Task: estimate the r2SCAN meta-GGA result for the Fe-Au compound FeAu$_7$ (Fm$\bar{3}$m, no. 225).
Answer: unit-cell volume 548.8 Å³ and number of atoms in the cell 32

Task: estimate the r²SCAN+rVV10 result for the Ta-Cu-Zn compound TaCuZn$_2$ (Cmmm, no. 65).
Answer: volume of the unit cell (Z = 2) 111.4 Å³ and volume per atom 13.93 Å³

Q: What does HSE06 hybrid DFT give for BaSc$_2$O$_2$ (barium scandium oxide) (I4/mmm, no. 139)?
A: The volume of the unit cell is 244.8 Å³, the number of atoms in the cell is 10 and the volume per atom is 24.48 Å³.

Task: estimate the DFT (PBEsol) result for YScGa2O6 (P21/c).
Answer: conventional cell volume 232.6 Å³, number of atoms in the cell 20 and volume per atom 11.63 Å³

Q: What does r2SCAN meta-GGA give for the Sc-Ru-Pt compound Sc$_3$Ru$_2$Pt (P4/mmm, no. 123)?
A: The cell volume V is 99.96 Å³ and the number of atoms in the cell is 6.

Task: estimate the DFT (PBEsol) result for TaN (P63/mmc).
Answer: unit cell volume 42.40 Å³ and number of formula units Z 2

Q: What does BEEF-vdW give for Cu$_2$AgTaSSe$_3$ (Cm, no. 8)?
A: The unit cell volume is 412.4 Å³ and the number of atoms in the cell is 16.

Task: estimate the r²SCAN+rVV10 result for WTlOI2Br2 (C2/m).
Answer: volume of the conventional unit cell 399.7 Å³ and number of atoms in the cell 14

Q: What does r2SCAN meta-GGA give for the In-La-Y-Ga compound In$_3$La$_2$YGa$_3$ (Amm2, no. 38)?
A: The unit cell volume is 447.9 Å³, the number of formula units Z is 2 and the volume per atom is 24.88 Å³.

Q: What does r²SCAN+D3(BJ) give for Zr$_4$TeSe$_7$ (P3m1, no. 156)?
A: The conventional cell volume is 316.5 Å³, the number of formula units Z is 1 and the volume per atom is 26.38 Å³.

Task: estimate the HSE06 hybrid DFT result for alpha-MnMoO$_4$.
Answer: cell volume V 693.6 Å³ and number of atoms in the cell 48

Q: What does PET-OMAD-S (machine-learned potential) give for wurtzite-derived Zn$_2$SbN$_3$ (Cmc2$_1$, no. 36)?
A: The volume of the conventional unit cell is 308.9 Å³ and the number of atoms in the cell is 24.

Q: What does PBE+D4 give for GaS (gallium sulfide) (Fm$\bar{3}$m, no. 225)?
A: The cell volume V (8 atoms) is 140.4 Å³.

Task: estimate the rMS-RPBEl result for CSi$_3$ (P$\bar{6}$m2, no. 187).
Answer: unit cell volume (8 atoms) 120.1 Å³

Task: estimate the r²SCAN+rVV10 result for TbAgGa2 (Pnma).
Answer: cell volume (16 atoms) 301.8 Å³

Task: estimate the optB86b-vdW result for Bi$_4$Po$_3$ (R$\bar{3}$m, no. 166).
Answer: conventional cell volume (hexagonal axes) 758.9 Å³ and number of formula units Z 3

Task: estimate the r²SCAN+rVV10 result for HgRuCl$_6$ (mercury ruthenium chloride) (C2/m, no. 12).
Answer: conventional cell volume 396.0 Å³ and number of formula units Z 2

Task: estimate the PBE+D3 result for B3 MgO.
Answer: cell volume V 96.63 Å³, number of formula units Z 4 and volume per atom 12.08 Å³

Q: What does DFT (PBEsol) give for the Co-Cu-Pt-Ni compound Co$_2$CuPtNi$_3$ (P$\bar{1}$, no. 2)?
A: The volume of the unit cell is 158.0 Å³ and the number of formula units Z is 2.

Q: What does rVV10 give for 1T-MnSe$_2$?
A: The volume of the conventional unit cell is 63.37 Å³ and the number of atoms in the cell is 3.

Q: What does DFT (PBEsol) give for the Be-Fe-Co compound BeFeCo$_2$ (P4/mmm, no. 123)?
A: The volume of the conventional unit cell (Z = 1) is 39.04 Å³ and the volume per atom is 9.761 Å³.

Q: What does EAM (force field) give for the Co-Ni-Cu compound CoNi$_2$Cu$_3$ (Pmmm, no. 47)?
A: The cell volume is 68.45 Å³ and the number of atoms in the cell is 6.

Q: What does MACE-MPA-0 (machine-learned potential) give for GaAlSe$_3$ (gallium aluminum selenide) (R$\bar{3}$c, no. 167)?
A: The conventional cell volume (hexagonal axes, 30 atoms) is 680.1 Å³.

Q: What does r²SCANh give for Cu2MgZrO4 (I-4m2)?
A: The cell volume is 174.4 Å³ and the number of formula units Z is 2.